crystal	case	theory	cubic-to-harmonic force ratio in percent at classical thermal displacements	four-phonon percentage of the total scattering rate of heat-carrying phonons	coherence contribution to lattice thermal conductivity in percent
zircon-type HoVO4	at 300 kelvin	DFT-r2SCAN	14	6	4